{"formula": "Ti2GaSi2", "sg": "C2/m", "xc": "r²SCAN", "density of states within about 0.4 eV of the Fermi energy [states/eV per atom]": 0.505}
{"formula": "Fe2Li6CuAg", "sg": "Cm", "xc": "PBEsol+DMFT", "max. long-lived d moment (PM state) [Bohr magnetons]": 2.281, "instantaneous d-shell moment (maximum over sites) [Bohr magnetons]": 2.585}
{"formula": "BaCu2Zn", "sg": "R-3m", "xc": "r²SCAN", "closest Cu–Zn contact distance [Å]": 2.51, "closest Ba–Cu contact distance [Å]": 3.10}
{"formula": "Ba(AsF6)2 (barium hexafluoroarsenate)", "sg": "P1", "xc": "r2SCAN and r2SCAN+rVV10", "remark": "signs depend on the cell's orientation", "r33 [pm/V]": 0.03, "r11 [pm/V]": 0.03, "r53 [pm/V]": -0.03, "r62 [pm/V]": -0.03, "r51 [pm/V]": -0.01, "r42 [pm/V]": -0.01}